| Formula | Space group | Case | Functional | Remark | Result |
|---|---|---|---|---|---|
| K₅NpO₆ | C2/m | - | r²SCAN | - | n(K 3p) per atom summed over filled states 6.0; band center ε_3p − E_VBM of occupied K states -12.16 eV; n(Np 6d) per atom summed over filled states 1.8; band center ε_6d − E_VBM of occupied Np states -2.53 eV; n(Np 5f) per atom summed over filled states 3.5; band center ε_5f − E_VBM of occupied Np states -1.57 eV |
| EuHgSnS₄ | Ama2 | - | PBEsol+U | signs depend on the cell's orientation | piezo constant e15 -0.05 C/m²; piezo constant e24 -0.22 C/m²; piezo constant e31 -0.01 C/m²; piezo constant e32 -0.36 C/m²; piezo constant e33 -0.08 C/m² |
| Nb₃AsSe₃ | P6₃/m | - | r²SCAN | - | ρλ along the worst axis 59.5 ×10⁻¹⁶ Ω m² |
| Nd₂Ti₄O₁₁ | C2/c | - | r²SCAN | - | elastic constant C46 2.8 GPa |
| AgAlGeS₄ | I4̄ | -1% uniaxial strain along [001] | TASK | - | median optical excitation energy 7.464 eV |
| MgIn₂GeO₆ | R3 | - | r2SCAN shifted to the HSE06 gap | - | no(589 nm) 1.98; refractive index n in the crystallographic c direction at λ = 589 nm 1.92 |
| TaMnB2 | Pnma | double counting: fixed, bands: r2scan, kelvin: 600 | r2SCAN+DMFT at 600 K with a fixed double counting | - | spectral weight on magnetic ions normalised to the total at the poorer edge of the DMFT energy gap, assigned 0 if there is no gap or a broad band sets it 0.00 % |
| Ir₅CuAl₄ | P4/mmm | - | PET-OMat-S (machine-learned potential) | - | lowest q = 0 optical phonon frequency ν_opt (minus sign if imaginary) 61.40 cm⁻¹ |
| Pt₂SnSi₂ | P6₃/mmc | As_Sn defect, 1 in 8 | BLYP | - | DOS near EF (about ±0.4 eV) 0.334 states/eV per atom |
| GaVO₄ (gallium vanadate) | C2/m | free holes | r2SCAN with spin–orbit coupling | - | absolute Seebeck coefficient S(T = 300 K) at doping level N = 1e+18 cm⁻³ 712 μV K⁻¹; absolute Seebeck coefficient S(T = 300 K) at doping level N = 1e+19 cm⁻³ 514 μV K⁻¹; absolute Seebeck coefficient S(T = 300 K) at doping level N = 1e+20 cm⁻³ 318 μV K⁻¹; absolute Seebeck coefficient S(T = 300 K) at doping level N = 1e+21 cm⁻³ 138 μV K⁻¹ |
| amorphous Ge23Se77 | - | - | a learned potential | - | mass density (ρ) 3.911 g/cm³; number density (ρN) 30.387 atoms/nm³; ⟨CN⟩ 2.462 |
| La₈P₃SeS₄ | R3̄m | - | r2SCAN+rVV10 | - | ρλ along the worst axis 21.2 ×10⁻¹⁶ Ω m² |